First-principles data

According to r²SCAN+rVV10, RbNa2MnS4 (I-42m, #121) has an E_above_hull of 122 meV atom⁻¹, a cohesive energy E_c of 3.36 eV/atom and a density of 2.55 g/cm3.
At the r2SCAN meta-GGA level, CsYCr2O8 (P-3m1, #164) shows an E_above_hull of 0.0 meV atom⁻¹, a cohesive energy E_c of 5.30 eV/atom and a density of 3.18 g/cm3.
At the r²SCAN+rVV10 level, C15H9Cl2NO3 (P-1) shows an E_above_hull of 398 meV atom⁻¹, a cohesive energy E_c of 5.17 eV/atom and a density of 1.69 g/cm3.
At the r²SCAN+rVV10 level, C14H10N2O5Zn (P2/c, #13) shows an E_above_hull of 231 meV atom⁻¹, a cohesive energy E_c of 5.23 eV/atom and a density of 1.85 g/cm3.
According to r2SCAN meta-GGA, Ag3SnF7 (Cm, #8) has an E_above_hull of 30 meV atom⁻¹, a cohesive energy E_c of 3.51 eV/atom, a density of 6.08 g/cm3 and a formation enthalpy with spin-orbit coupling of -1.867 eV/atom.
According to r2SCAN meta-GGA, K3AmSb2O6 (P-3m1, #164) has an E_above_hull of 0.0 meV atom⁻¹, a cohesive energy E_c of 4.27 eV/atom, a density of 4.96 g/cm3 and a formation enthalpy with spin-orbit coupling of -2.029 eV/atom.
At the r²SCAN+rVV10 level, C4H10ClF2N (P21/c) shows an E_above_hull of 156 meV atom⁻¹, a cohesive energy E_c of 3.97 eV/atom and a density of 1.56 g/cm3.
According to r²SCAN+rVV10, CaPuBr6 (R-3, #148) has an E_above_hull of 21 meV atom⁻¹, a cohesive energy E_c of 3.68 eV/atom, a density of 4.82 g/cm3 and a formation enthalpy with spin-orbit coupling of -1.844 eV/atom.